Calculations on Ba<sub>2</sub>YNbO<sub>6</sub> (space group I4/m, no. 87) with DFT (r2SCAN) yield a mean phonon frequency (Ba) of 93 cm-1, a mean phonon frequency (Y) of 205 cm-1, a mean phonon frequency (Nb) of 250 cm-1 and a mean phonon frequency (O) of 358 cm-1.
Calculations on ZnAlB (space group P3m1, no. 156) with DFT (r2SCAN) yield an interband ε2 (0.5 eV) of 56, an interband ε2 (0.75 eV) of 90, an interband ε2 (1 eV) of 79, an interband ε2 (1.25 eV) of 45, an interband ε2 (1.5 eV) of 40 and an interband ε2 (2 eV) of 33.
Experimentally, Pb3Bi2S6 (C2/m) has a density of 7.08 g/cm³ (xilingolite, directly measured). With r²SCAN+rVV10, we obtain for Pb3Bi2S6 (space group C2/m) an energy above hull of 4 meV/atom, a cohesive energy of 3.56 eV/atom, a density of 7.10 g/cm³ and a formation energy with spin-orbit coupling of -0.447 eV/atom.
As measured, ZrB2 (P6/mmm) has a work function of 3.67 eV (extrapolated to 0 K; increases linearly with temperature, thermionic emission). Calculations on the (11-20) AlB2-type ZrB<sub>2</sub> surface (space group P6/mmm, no. 191) with DFT (r2SCAN) yield a work function of 4.02 eV.
Calculations on the C–Cl complex (CAl–ClO) in α-Al<sub>2</sub>O<sub>3</sub> with hybrid DFT (HSE06) (remark: a lower state of C_Al–Cl_O(+3) may be missing; C_Al–Cl_O can rearrange into a lower defect) yield a binding energy (positive if they attract) (Fermi level at the valence band's top) of 0.61 eV.
Calculations on Mo<sub>5</sub>Ru<sub>3</sub>Al<sub>2</sub> (space group P4/mmm, no. 123) with DFT (r2SCAN) yield a calculated band gap of 0.00 eV.
Calculations on ScPd<sub>5</sub>Sb (space group P4/mmm, no. 123) (constrained to the ScPd<sub>5</sub>As lattice) with HSE12s+SOC yield a calculated band gap of 0.00 eV.
Experimentally, BiVO4 (C2/c) has a bulk modulus of 150 GPa. Calculations on tetragonal zircon BiVO<sub>4</sub> (space group I4<sub>1</sub>/amd, no. 141) with B3LYP yield a bulk modulus of 114 GPa.